Computed values

crystal, symmetry, system, method, κ_ph ∥ a [W/mK], "κ_L,b [W/mK]", phonon thermal conductivity parallel to c [W/mK]
K2PdS2, Immm, at a temperature of 600 K, r2SCAN, 3.2, 0.97, 0.92